Simulation summary

Crystal, Space group, System, Theory, Remark, Result
K3Ni2AsO6, C2/m, -, r2SCAN+U shifted to the HSE06 gap, -, refractive index at long wavelengths 1.88; electronic permittivity 3.53; refractive index at 589 nm 1.91; birefringence at long wavelengths 0.071; birefringence at 589 nm 0.080; Abbe number 38
MgHgSn₂P₄, I-4, -, r2SCAN+rVV10, -, electron mass (in the ab plane) 0.098 m_e; electron mass (along c) 0.12 m_e
Ta₃Ir₆CuAu₂, Immm, -, optB88-vdW, -, density of states within about 0.4 eV of the Fermi level 0.601 states/eV per atom
Ti₂MnRh₉, P4/mmm, -, r2SCAN meta-GGA, -, shear modulus 130 GPa; Young's modulus 331 GPa; Poisson ratio 0.27; density 10.7 g/cm³; hydrostatic bulk modulus 240 GPa; universal anisotropy index 0.56
PoTeSe₄, P2/m, -, r2SCAN+D3(BJ), -, volume 28.5 Å³/atom
CsAgO₂, Cmcm, -, HSE06 hybrid DFT, -, calculated least direct gap 3.06 eV; calculated band gap with spin-orbit coupling 2.78 eV
LiAgGeF₆, P-31c, -, r2SCAN meta-GGA, -, calculated least direct gap 3.05 eV
DyNpPo₄, Imm2, -, r2SCAN+rVV10, -, "electrons per atom (filled shells, Dy 5d) 2.0; band centre from the Fermi level (filled shells, Dy 5d) -2.22 eV; electrons per atom (filled shells, Np 6d) 2.2; band centre from the Fermi level (filled shells, Np 6d) -2.74 eV; electrons per atom (filled shells, Np 5f) 4.1; band centre from the Fermi level (filled shells, Np 5f) -0.73 eV"
KFe(SeO4)2, R-3, -, r2SCAN+U, -, energy above hull 6 meV/atom; density 3.61 g/cm³
orthorhombic neptunium, -, -, r2SCAN meta-GGA, -, elastic constant (C11) 254 GPa; elastic constant (C12) 102 GPa; elastic constant (C13) 76.5 GPa; elastic constant (C22) 319 GPa; elastic constant (C23) 120 GPa; elastic constant (C33) 263 GPa
fersmite (calcium metaniobate), -, 600 K, r2SCAN meta-GGA, -, lattice thermal conductivity (a) 2.0 W/(m K); lattice thermal conductivity (b) 1.8 W/(m K); lattice thermal conductivity (c) 3.3 W/(m K)
KAlSbH, R3m, under biaxial strain of -2% in the (0001) plane, r2SCAN meta-GGA, without LO-TO splitting, highest zone-center phonon 1604 cm-1